## ScNi2Cu in I4/mmm
DFT (r2SCAN) results
states at the Fermi level per eV per atom of its element (Sc 3d): 0.36
states at the Fermi level per eV per atom of its element (Ni 3d): 0.22
states at the Fermi level per eV per atom of its element (Cu 3d): 0.062